Calculated properties

rVV10 gives ZrSSe (P2$_1$/m) (under biaxial strain of +0.75% in the (100) plane) a lowest optical phonon at the zone centre (negative if imaginary) of 61.21 cm⁻¹. PET-OMat-S (machine-learned potential) gives NiAs-type IrSn a lowest optical phonon at the zone centre (negative if imaginary) of 96.55 cm⁻¹.